crystal  space group  case  method  result
C$_{8}$H$_{20}$AlN$_{3}$  P$\bar{1}$  -  r2SCAN+rVV10  splitting of the top two valence bands 0.15 eV
CuAgSb  F$\bar{4}$3m  (001) in-plane biaxial strain of -1.5%  GGA-PBEsol  density of states N(E) averaged over approximately E$_{F}$ ± 0.2 eV 0.327 states/eV per atom; average band velocity magnitude at E$_{F}$ 10.09 10⁵ m/s; E(ε) − E(0) 1.925 meV atom⁻¹; average in-plane normal stress (+ tensile, − compressive) -1.358 GPa